DFT results

* Ba3 Hf1 O9 V2 [C2]: r2SCAN+U unit cell volume 396.0 Å³, number of atoms in the cell 30
* monoclinic MoO2: r2SCANh cell volume (12 atoms) 131.4 Å³
* Cs3Mo2Br9 [P-3m1]: r2SCAN+rVV10 volume of the conventional unit cell (Z = 1) 456.3 Å³
* B1 Li1 Se2 [I-42d]: BLYP unit cell volume 301.8 Å³, number of atoms in the cell 16, volume per atom 18.86 Å³
* Ge1 Pd1 Zr1 [Pnma]: HISS+SOC unit-cell volume (12 atoms) 202.9 Å³, volume per atom 16.91 Å³
* Cu3 Gd1 O7 Sr2 [Pmmm]: r2SCAN+U conventional cell volume 164.5 Å³, number of atoms in the cell 13
* Ba3CdInSb4 [Cm]: RPBE volume of the unit cell (18 atoms) 677.3 Å³, volume per atom 37.63 Å³
* Cu8Ge [I4/mmm]: r²SCAN cell volume 213.6 Å³, number of atoms in the cell 18